Calculations on Ag3Sn2Ge3P6 (I-43m) with r2SCAN meta-GGA yield a vibrational frequency with the highest IR intensity of 349 cm⁻¹, an intensity of the strongest infrared line of 1373 km/mol, a total integrated IR intensity of 2672 km/mol and a highest LO frequency of the IR-active modes of 375 cm⁻¹.
Calculations on Hg3Se2Cl2 (I2_13) with r2SCAN+rVV10 and r2SCAN yield a vibrational frequency with the highest IR intensity of 110 cm⁻¹, an intensity of the strongest infrared line of 420 km/mol, a total integrated IR intensity of 931 km/mol and a highest LO frequency of the IR-active modes of 223 cm⁻¹.
Calculations on BiNi2InO6 (R3) with r2SCAN+U and HSE06 yield a vibrational frequency with the highest IR intensity of 428 cm⁻¹, an intensity of the strongest infrared line of 1621 km/mol, a total integrated IR intensity of 5710 km/mol and a highest LO frequency of the IR-active modes of 617 cm⁻¹.
Calculations on Zr2Pd2AlBi (I-42d) with r2SCAN meta-GGA yield a vibrational frequency with the highest IR intensity of 200 cm⁻¹, an intensity of the strongest infrared line of 346 km/mol, a total integrated IR intensity of 1222 km/mol and a highest LO frequency of the IR-active modes of 277 cm⁻¹.
Calculations on BiCr2SbO8 (Cmmm) with r2SCAN+U and HSE06 yield a vibrational frequency with the highest IR intensity of 472 cm⁻¹, an intensity of the strongest infrared line of 3515 km/mol, a total integrated IR intensity of 9435 km/mol and a highest LO frequency of the IR-active modes of 731 cm⁻¹.
With r2SCAN+rVV10 and r2SCAN, we obtain for CdSnAsP (Cc) a vibrational frequency with the highest IR intensity of 335 cm⁻¹, an intensity of the strongest infrared line of 176 km/mol, a total integrated IR intensity of 1101 km/mol and a highest LO frequency of the IR-active modes of 346 cm⁻¹.
Calculations on BaSb2B2O7 (R32) with r2SCAN meta-GGA yield a vibrational frequency with the highest IR intensity of 842 cm⁻¹, an intensity of the strongest infrared line of 6402 km/mol, a total integrated IR intensity of 10823 km/mol and a highest LO frequency of the IR-active modes of 1048 cm⁻¹.
With r2SCAN+rVV10 and r2SCAN, we obtain for AgInTeS (I2_12_12_1) a vibrational frequency with the highest IR intensity of 290 cm⁻¹, an intensity of the strongest infrared line of 182 km/mol, a total integrated IR intensity of 867 km/mol and a highest LO frequency of the IR-active modes of 313 cm⁻¹.
Calculations on calcium nickel cobalt fluoride (CaNiCoF6) (P4_2nm) with r2SCAN+U and HSE06 yield a vibrational frequency with the highest IR intensity of 406 cm⁻¹, an intensity of the strongest infrared line of 796 km/mol, a total integrated IR intensity of 2178 km/mol and a highest LO frequency of the IR-active modes of 532 cm⁻¹.
Calculations on potassium dysprosium vanadium oxide (K3DyV2O8) (P-3m1) with r2SCAN meta-GGA yield a vibrational frequency with the highest IR intensity of 758 cm⁻¹, an intensity of the strongest infrared line of 6345 km/mol, a total integrated IR intensity of 11047 km/mol and a highest LO frequency of the IR-active modes of 1011 cm⁻¹.
Calculations on silver magnesium iron fluoride (Ag2MgFeF7) (Imma) with r2SCAN+U and HSE06 yield a vibrational frequency with the highest IR intensity of 509 cm⁻¹, an intensity of the strongest infrared line of 538 km/mol, a total integrated IR intensity of 2964 km/mol and a highest LO frequency of the IR-active modes of 601 cm⁻¹.
With r2SCAN meta-GGA, we obtain for gurimite (Ba3V2O8) a vibrational frequency with the highest IR intensity of 799 cm⁻¹, an intensity of the strongest infrared line of 4415 km/mol, a total integrated IR intensity of 8899 km/mol and a highest LO frequency of the IR-active modes of 935 cm⁻¹.
With r2SCAN+rVV10 and r2SCAN, we obtain for molybdenum oxide (MoO3) (Pc) a vibrational frequency with the highest IR intensity of 684 cm⁻¹, an intensity of the strongest infrared line of 2295 km/mol, a total integrated IR intensity of 7654 km/mol and a highest LO frequency of the IR-active modes of 1019 cm⁻¹.
With r2SCAN meta-GGA, we obtain for Cu3Ga3SiSe8 (P-4) a vibrational frequency with the highest IR intensity of 417 cm⁻¹, an intensity of the strongest infrared line of 554 km/mol, a total integrated IR intensity of 2802 km/mol and a highest LO frequency of the IR-active modes of 423 cm⁻¹.
Calculations on strontium chromium titanium oxide (Sr3Cr2TiO9) (C2) with r2SCAN+U and PBEsol+U yield a vibrational frequency with the highest IR intensity of 217 cm⁻¹, an intensity of the strongest infrared line of 5812 km/mol, a total integrated IR intensity of 31319 km/mol and a highest LO frequency of the IR-active modes of 815 cm⁻¹.
Calculations on intermetallic Zr2RuPdBi2 (I-42d) with r2SCAN meta-GGA yield a vibrational frequency with the highest IR intensity of 201 cm⁻¹, an intensity of the strongest infrared line of 1089 km/mol, a total integrated IR intensity of 2228 km/mol and a highest LO frequency of the IR-active modes of 231 cm⁻¹.
Calculations on indium vanadium selenide (InVSe3) (P2_1/m) with r2SCAN and PBEsol+U yield a vibrational frequency with the highest IR intensity of 238 cm⁻¹, an intensity of the strongest infrared line of 135 km/mol, a total integrated IR intensity of 602 km/mol and a highest LO frequency of the IR-active modes of 300 cm⁻¹.
Calculations on NaLiB2N2H10 (P-1) with r2SCAN meta-GGA yield a vibrational frequency with the highest IR intensity of 2260 cm⁻¹, an intensity of the strongest infrared line of 928 km/mol, a total integrated IR intensity of 5599 km/mol and a highest LO frequency of the IR-active modes of 3532 cm⁻¹.
Calculations on NdGeBO5 (P2_1/c) with r2SCAN meta-GGA yield a vibrational frequency with the highest IR intensity of 1112 cm⁻¹, an intensity of the strongest infrared line of 1197 km/mol, a total integrated IR intensity of 6542 km/mol and a highest LO frequency of the IR-active modes of 1208 cm⁻¹.
Calculations on α-Sr2V2O7 (P-1) with r2SCAN meta-GGA yield a vibrational frequency with the highest IR intensity of 730 cm⁻¹, an intensity of the strongest infrared line of 1273 km/mol, a total integrated IR intensity of 7148 km/mol and a highest LO frequency of the IR-active modes of 970 cm⁻¹.
Calculations on YCu7O12 (Im-3) with r2SCAN and PBEsol+U yield a vibrational frequency with the highest IR intensity of 559 cm⁻¹, an intensity of the strongest infrared line of 10511 km/mol, a total integrated IR intensity of 13428 km/mol and a highest LO frequency of the IR-active modes of 632 cm⁻¹.